Simulation summary

cubic GaCoCuSc (space group No. 216) was studied in GGA-PBEsol, where its elastic constant C44 equals 68.73 GPa, its Drude plasma energy (mean over directions) equals 4.674 eV, its resistivity times mean free path, ρλ (mean over directions) equals 8.962 10⁻¹⁶ Ω m², its Poisson's ratio (Hill average) equals 0.346, its longitudinal speed of sound in a polycrystal equals 5.297 km/s and its transverse speed of sound in a polycrystal equals 2.571 km/s.